First-principles data

We ran DFT (r2SCAN) on BiInO3 (space group Pna21) and found that its computed least direct gap is 3.58 eV.
We ran hybrid DFT (HSE06) on Rb2TeS2 (space group C2/c) and found that its computed least direct gap is 1.97 eV.
When ordered SnBr₁.₅Cl₁.₅ (space group R3) is calculated with hybrid DFT (HSE06), the computed least direct gap is 2.49 eV.
When La2(CN2)3 (space group C2/m) is calculated with hybrid DFT (HSE06), the computed least direct gap is 3.83 eV.
We ran HSEsol on InSn2Br5 (space group I4/mcm) and found that its computed least direct gap is 2.89 eV, its computed band gap with spin-orbit coupling is 2.70 eV, its density is 5.19 g/cm³ and its energy above competing phases is 6 meV/atom.
We ran hybrid DFT (HSE06) on LaTiNbO₆ (space group C2) and found that its computed least direct gap is 5.06 eV.
We ran hybrid DFT (HSE06) on Ag4SeS (space group P21/m) and found that its computed least direct gap is 1.77 eV, its density is 6.40 g/cm³ and its energy above competing phases is -2 meV/atom. When Ag4SeS (aguilarite, P21/c) is measured, the density is 7.586 g/cm³ (298 K).
When Eu₂HfO₅ (space group Imm2) is calculated with DFT (r2SCAN), the computed least direct gap is 0.39 eV.
We ran r2SCAN+rVV10 on HgNO₃ (space group C2/m) and found that its computed least direct gap is 3.05 eV.
When Hg₂GeSe₂S₂ (space group P2₁) is calculated with hybrid DFT (HSE06), the computed least direct gap is 1.59 eV.
We ran DFT (r2SCAN) on Tl3SbO3 (space group P63) and found that its computed least direct gap is 1.90 eV.
We ran hybrid DFT (HSE06) on K₃LuSb₂ (space group Ibam) and found that its computed least direct gap is 1.64 eV.
We ran hybrid DFT (HSE06) on GaAlTe₃ (space group Cc) and found that its computed least direct gap is 1.78 eV.
We ran hybrid DFT (HSE06) on SrLaO₂I (space group Cmcm) and found that its computed least direct gap is 4.63 eV, its density is 5.17 g/cm³ and its energy above competing phases is -26 meV/atom.
We ran hybrid DFT (HSE06) on Cs₂BaI₄ (space group I4̄2d) and found that its computed least direct gap is 4.75 eV.
We ran hybrid DFT (HSE06) on Tl₂AgI₃ (space group R3̄) and found that its computed least direct gap is 3.29 eV.
When Li₂MnN₂H₂ (space group Ibam) is calculated with DFT (r2SCAN), the computed least direct gap is 2.25 eV.
When GeO₂ (space group Pna2₁) is calculated with hybrid DFT (HSE06), the computed least direct gap is 5.80 eV. Experimentally, GeO2 (rutile, P42/mnm) has a band gap of 4.68 eV.
When In₂Se₃ (space group Imm2) is calculated with hybrid DFT (HSE06), the computed least direct gap is 1.21 eV. As measured, In2Se3 (phase not stated) has a smallest direct gap of 1.42 eV (direct).
We ran hybrid DFT (HSE06) on HgPtSe₃ (space group P3̄1c) and found that its computed least direct gap is 1.54 eV.
When Cs₃VSe₄ (space group Pnma) is calculated with hybrid DFT (HSE06), the computed least direct gap is 2.40 eV.
When ordered BiGa₀.₅Al₀.₅O₃ (space group R3) is calculated with hybrid DFT (HSE06), the computed least direct gap is 4.27 eV.
We ran r2SCAN+U on CsFeP₂O₇ (space group P2₁/c) and found that its computed least direct gap is 2.79 eV.
We ran hybrid DFT (HSE06) on Sr₂BeF₆ (space group P3̄m1) and found that its computed least direct gap is 10.31 eV, its density is 4.80 g/cm³ and its energy above competing phases is 195 meV/atom.